Calculations on V4FeRh (P4/mmm, no. 123) with r²SCAN yield a volume per atom of 13 Å^3/atom.
With r²SCAN, we obtain for TiAuZn (P63/mmc) a mean Bader effective charge Q_B of Ti of 1.32 e, a mean Bader effective charge Q_B of Au of -1.42 e and a mean Bader effective charge Q_B of Zn of 0.10 e.
With HSE06, we obtain for BaSr5SSe3Te2 (Cm, no. 8) (uniaxial strain ∥ [100]: -1.6%) a maximum first-shell bond length around barium of 3.339 angstrom and a mean lateral strain ε_lat of 0.288 %.
With r2SCAN+U+rVV10, we obtain for vacancy-ordered double perovskite Cs2WCl6 (Fm-3m) a mean Cs Bader volume of 35.2 Å^3, a mean W Bader volume of 12.8 Å^3 and a mean Cl Bader volume of 30.2 Å^3.
With r2SCAN with HSE06 band edges, we obtain for a Sn(In) center in ZrAuIn (F-43m, no. 216) (defect formation energy minimized over growth conditions) (remark: Its formation energy is below zero at every Fermi level, so either the crystal takes up this defect in bulk, or a competing phase that would limit it isn't listed) a defect formation energy E^f for a mid-gap Fermi level of -0.45 eV.
With r²SCAN, we obtain for La2MgGa (Cmcm, no. 63) a bulk modulus of 48 GPa.
With r2SCAN+rVV10 shifted to the HSE06 gap, we obtain for Cs4LaPm3Se8 (R-3m, no. 166) (remark: 4f levels left out) a calculated E_onset − E_g of 0.42 eV, an energy at which direct absorption first reaches 10 per micrometre of 3.24 eV, a direct-transition absorption coefficient α(589 nm) of 0.00 per μm and a maximum theoretical PV efficiency for a 0.5-micrometer-thick absorber (direct absorption only) of 3.6 %.
Calculations on GeSi2N4 (Pnma) with r²SCAN yield an E_f of -0.8 eV/atom.
With WC, we obtain for Ta2MoO6 (P-31m) an electronic density of states near the Fermi level (within about 0.2 eV) of 0.465 states/eV per atom, a near-E_F spin polarization of -24.22 % and a largest on-site spin moment of 1.680 μ_B.
Calculations on Si on Ga's site in CuZnGaSe3 (Cm) (in the growth that favours it most) with r2SCAN with HSE06 band edges yield a defect formation energy ΔH_D,q (q = +1, E_F = E_V) of 0.10 eV, a defect formation energy ΔH_D,q (q = 0, E_F = E_V) of 1.27 eV and a defect formation energy ΔH_D,q (q = -1, E_F = E_V) of 2.76 eV.
With r2SCAN+rVV10, we obtain for Bi2SbS4I (C2/m, no. 12) an occupation n_3p per S atom of 4.6, a S 3p-band center vs. VBM (occupied states) of -2.98 eV, an occupation n_5p per I atom of 5.4 and an I 5p-band center vs. VBM (occupied states) of -1.83 eV.
With r²SCAN, we obtain for Ga2Mo3N6 (P6_3/mcm, no. 193) a calculated E_gap of 0.0 eV.
Calculations on Mg2Ni4SnSb (P4/mmm, no. 123) with PBEsol yield a bulk modulus of 130 GPa.
Calculations on Pd5Cu4In (P4/mmm, no. 123) with r²SCAN (remark: metallic, and in good metals electrons carry most of the heat) yield a ratio of bulk modulus to shear modulus of 3.27, a longitudinal sound velocity of 4.67 km/s, a transverse wave speed c_T of 2.18 km/s, an average speed of sound of 2.45 km/s, a Debye temperature θ_D of 303 K and a κ_L,min of 0.86 W/mK.
With r2SCAN+rVV10, we obtain for monoclinic TiBr4 a principal component of the electric field gradient at the titanium site of 0.28 ×10²¹ V/m², a (V_xx − V_yy)/V_zz at the Ti site of 0.48, a Ti quadrupolar coupling constant C_Q (absolute value) of 1.69 MHz and a highest zero-field quadrupole resonance frequency of the Ti nuclei of 0.354 MHz.
Calculations on double perovskite Ba2NiMoO6 with Boltzmann equation in the hybrid HSE06 (remark: without scattering by spins) yield a max/min LTC anisotropy at room temperature (DFT-HSE06 + BTE) of 1.00, a lattice thermal conductivity along the least conductive direction at room temperature (BTE, HSE06) of 5.81 W/mK and a HSE06-BTE ⟨κ_l⟩ at room temperature of 5.81 W/mK.
Calculations on ScIr2Al (P4/mmm) with r²SCAN yield a mean Sc Bader volume of 9.1 Å^3, a mean Ir Bader volume of 23.0 Å^3 and a mean Al Bader volume of 4.7 Å^3.
Calculations on TiSnO4 (P-421m) with HSE06 yield a calculated E_gap of 3.5 eV.
With r²SCAN, we obtain for Pt4Sn3GeSe4 (P1) an E_f of -0.6 eV/atom.
Calculations on NaTl2InI4 (P2/m, no. 10) with r2SCAN+rVV10 yield a m_e* along [101] of 0.24 m_e, an electron effective mass m_e* along the b direction of 0.27 m_e and a m_e* along [10−1] of 0.58 m_e.
With r2SCAN with HSE06 band edges, we obtain for Sr on InAs(001) (remark: this method failed a lab check: a barrier's change between two contacts on one III–V crystal; this method failed a lab check: a barrier's change between two nitrides or other such compounds on Si or Ge) an E_c − E_F at the interface of -0.89 eV and an E_F − E_v at the interface of 1.14 eV.
Calculations on CsCrCl3 (C2/c) with r2SCAN+U+rVV10 yield a VB1–VB2 splitting in the spin channel of the VBM of 1.02 eV.
Calculations on C16H12O5Zn (P2/c) with r2SCAN+rVV10 shifted to the HSE06 gap yield a refractive index (589 nm, nearly ⊥ ab plane) of 1.62, a b-axis refractive index at 589 nm of 2.15 and a principal refractive index at 589 nm (5° from a) of 2.62.
Calculations on CsBe4P3 (P4/mmm, no. 123) with HSE06 yield a calculated minimum vertical band gap of 1.536 eV.
Calculations on Y2Nb2Ge2C (I4/mmm) with r²SCAN yield a ħω_p (intraband, unscreened) of 3.13 eV, a minimum unscreened plasma energy over polarizations of 3.03 eV, a lowest volume plasmon energy E_p of 16.99 eV, a percentage of solar radiation absorbed by an opaque slab of 49 %, a visible light transmission (VLT) through a 10 nm film of 30 % and a spectral width of the indefinite-permittivity range of 0.00 eV.
Calculations on C9H14N4O3 (Pc) with r2SCAN+rVV10 yield a calculated smallest direct gap of 3.80 eV.
Calculations on Pd2TeSeS2 (P2_1, no. 4) (4:4 superlattice) with PBEsol yield a Se–neighbour distance averaged over the 3 closest atoms of 2.388 angstrom and a Te–neighbour distance averaged over the 3 closest atoms of 2.528 angstrom.
Calculations on Ba3ZrV2O9 (C2, no. 5) with r2SCAN+U yield a mean Bader effective charge Q_B of Ba of 1.58 e, a mean Bader effective charge Q_B of Zr of 2.60 e, a mean Bader effective charge Q_B of V of 2.19 e and a mean Bader effective charge Q_B of O of -1.30 e.
With r²SCAN, we obtain for BaCoN (Pnma, no. 62) a modulus of elasticity in shear of 26 GPa and a Young's modulus of 69 GPa.
With r²SCAN, we obtain for Sr3Zn2Ga3 (Cmcm, no. 63) an imaginary dielectric function ε_2 (interband only) at 3 eV of 10 and an imaginary dielectric function ε_2 (interband only) at 5 eV of 3.9.
With r2SCAN+rVV10, we obtain for Cr2S2ICl (Pmm2, no. 25) an energy above the hull (EAH) of 16 meV per atom, a cohesive energy E_c of 3.81 eV/atom, a ρ_calc of 4.02 g cm⁻³ and a ΔE_f with SOC of -1.066 eV/atom.
With r²SCAN, we obtain for Ca2Pt3O8 (R-3m, no. 166) a dω/dP of the highest-frequency phonon of 5.1 cm-1/GPa, a Grüneisen parameter γ_i of the highest-wavenumber mode of 1.07, a lowest mode Grüneisen parameter γ_i, excluding modes below 50 cm-1 of -0.4 and a B of 130 GPa.